## Ga₃Sc₂Sn₃ in Pmmm
r2SCAN results
Fermi-level density of states: 0.42 per eV per atom

## Ba2YCu3O6F in Pmmm
r²SCAN+U results
calculated energy gap: 1.1 eV

## Y3BiO6 in R-3, Ag on Y's site
r²SCAN, against HSE06's band edges results
donor level below the CBM: 3.07 eV
acceptor energy level E_A measured from the top of the valence band: 0.97 eV
deepest defect transition level, from the nearer of the VBM and CBM: 1.04 eV

## ClF₃H₂K₆ in C2/m
r2SCAN results
formation energy relative to the convex hull: 29 meV/atom
cohesive energy: 3.05 eV atom⁻¹
ρ: 2.06 g cm⁻³

## Ag₂CaF₈Zr in I-4
r²SCAN+SOC results
SOC-induced valence-band spin splitting: 0.00 meV
conduction-band spin splitting: 0.00 meV

## Au₃La₂O₆Y in C2/m
BLYP results
reciprocal of the direction-averaged inverse hole effective mass: 1.361 mₑ

## InSn2VCl8 in P-1
HSE06 results
maximum magnitude of the atomic-sphere moment μ(V): 1.74 μB

## Ca₃Fe₂O₁₄Si₄ in C2/c
r²SCAN+U results
ρ: 3.48 g cm⁻³
signed distance to the hull of all other phases (positive above): 46 meV/atom